1. monoclinic Ag2 La1 O4 (C2/c, No. 15): r²SCAN cell volume per atom 14 Å³/atom